Calculated properties

PBEsol predicts that Cr₃V (space group Fm-3m) (remark: doubtful) has an energy of mixing from V and Cr in the Im-3m structure of -68.71 meV/atom.